Computed values

At the rigid-ion Morse (force field) level, MgAl$_2$O$_4$ (magnesium aluminate) (R3m, no. 160) shows a volume of the unit cell (hexagonal axes) of 1573 Å³, a number of atoms in the cell of 168 and a volume per atom of 9.365 Å³.
According to r²SCAN+rVV10, TaSb$_3$O$_8$ (Pc, no. 7) has a volume of the unit cell of 315.1 Å³ and a number of formula units Z of 2.
According to r²SCAN, Mn$_4$HgSeTe$_4$ (I$\bar{4}$, no. 82) (remark: not the ground state) has a volume of the unit cell of 628.1 Å³, a number of atoms in the cell of 20 and a volume per atom of 31.41 Å³.
According to rev-vdW-DF2, HfZr3S4Se4 (P3m1) has a volume of the unit cell of 284.1 Å³, a number of formula units Z of 1 and a volume per atom of 23.68 Å³.
At the r²SCAN level, La$_4$Ga$_2$Al (R$\bar{3}$m, no. 166) shows a volume of the unit cell (hexagonal axes, Z = 3) of 622.0 Å³.
At the r²SCAN level, CuAlGeSiAs4 (I-4) shows a volume of the unit cell (16 atoms) of 345.4 Å³.
At the PBEsol level, Fe$_3$Mo (Pm$\bar{3}$n, no. 223) shows a volume of the unit cell (Z = 2) of 96.81 Å³ and a volume per atom of 12.10 Å³.
According to LDA, CoIn (Pm-3m) has a volume of the unit cell (Z = 1) of 28.18 Å³ and a volume per atom of 14.09 Å³.
At the LDA level, TiNi (nitinol) (P4/nmm, no. 129) shows a volume of the unit cell (Z = 2) of 50.84 Å³.
According to MACE-MPA-0+D3(BJ) (machine-learned potential), Al$_3$N$_2$P (Imm2, no. 44) has a volume of the unit cell of 154.8 Å³ and a number of formula units Z of 2.
According to MACE-MPA-0 (machine-learned potential), WMoN$_2$ (P$\bar{6}$m2, no. 187) has a volume of the unit cell of 39.56 Å³, a number of formula units Z of 1 and a volume per atom of 9.891 Å³.
According to PBE, AlB2-type TaB2 (P6/mmm) has a volume of the unit cell (Z = 1) of 27.62 Å³.
According to LDA, KNaH$_2$ (P4/mmm, no. 123) has a volume of the unit cell of 67.75 Å³, a number of formula units Z of 1 and a volume per atom of 16.94 Å³.
At the PBE+D3(BJ) level, WSe$_3$ (tungsten triselenide) (P4/nmm, no. 129) shows a volume of the unit cell of 263.0 Å³, a number of formula units Z of 2 and a volume per atom of 32.87 Å³.
According to LDA, ZnIn$_2$P$_2$Cl$_2$ (R3m, no. 160) has a volume of the unit cell (hexagonal axes, Z = 6) of 1035 Å³ and a volume per atom of 24.63 Å³.
According to PBEsol, Ta (Fm-3m) has a volume of the unit cell (4 atoms) of 72.85 Å³.
According to r²SCAN, Sc4RuCo (I422) has a volume of the unit cell of 230.0 Å³ and a number of atoms in the cell of 12.
According to PBE, MnPtNi$_2$ (Pmmm, no. 47) has a volume of the unit cell (4 atoms) of 51.31 Å³.
At the MACE-MPA-0+D3(BJ) (machine-learned potential) level, monoclinic CaGe$_2$O$_5$ shows a volume of the unit cell of 372.2 Å³ and a number of formula units Z of 4.
At the PBEsol+U level, tetragonal perovskite strontium hafnate shows a volume of the unit cell (Z = 4) of 268.7 Å³.
At the PBEsol level, AuGa2 (Fm-3m) shows a volume of the unit cell of 225.4 Å³ and a number of atoms in the cell of 12.
According to HSE06, Ca$_2$ZrPbO$_6$ (R3, no. 146) has a volume of the unit cell (hexagonal axes) of 406.7 Å³ and a number of formula units Z of 3.
At the PBE level, YbMgGaH (P4/nmm, no. 129) shows a volume of the unit cell (Z = 2) of 140.5 Å³.
At the r²SCAN+rVV10 level, Ca$_2$LaAgAsBr$_5$ (P$\bar{3}$m1, no. 164) shows a volume of the unit cell (20 atoms) of 614.4 Å³.
At the r²SCAN+rVV10 level, RbUH$_2$Br$_8$ (P$\bar{1}$, no. 2) shows a volume of the unit cell (12 atoms) of 398.0 Å³.
At the r²SCAN+rVV10 level, 3R-tantalum disulfide shows a volume of the unit cell (hexagonal axes) of 176.8 Å³, a number of atoms in the cell of 9 and a volume per atom of 19.64 Å³.
At the r²SCAN+rVV10 level, YCu$_2$Zn$_3$ (P6/mmm, no. 191) shows a volume of the unit cell of 92.64 Å³ and a number of formula units Z of 1.
According to r²SCAN, Sr$_2$CoPd$_3$Ga$_4$ (P$\bar{4}$m2, no. 115) has a volume of the unit cell of 196.3 Å³ and a number of atoms in the cell of 10.
According to PBEsol, Sc3InO (Pm-3m) has a volume of the unit cell of 85.00 Å³, a number of atoms in the cell of 5 and a volume per atom of 17.00 Å³.
According to PBEsol, kesterite-type Cu$_2$ZnGeTe$_4$ has a volume of the unit cell of 424.5 Å³ and a number of formula units Z of 2.
According to PBE, La$_3$Co$_4$Si$_4$ (Immm, no. 71) has a volume of the unit cell (22 atoms) of 399.5 Å³.
At the r²SCAN level, Tb$_7$Cu$_3$Te$_{12}$ (P31m, no. 157) shows a volume of the unit cell (Z = 1) of 701.4 Å³ and a volume per atom of 31.88 Å³.